crystal	symmetry	theory	energy above the ground-state hull [meV per atom]	E<sub>coh</sub> per atom [eV per atom]	electronic density of states at the Fermi level N(E<sub>F</sub>) [per eV per atom]	Sommerfeld constant without mass enhancement [mJ/(mol K²)]	mass per unit volume [g cm⁻³]	DFT+SOC formation energy [eV per atom]
HfNbZn2	P4/mmm	r2SCAN	52	4.10	0.51	4.84	9.97	-0.166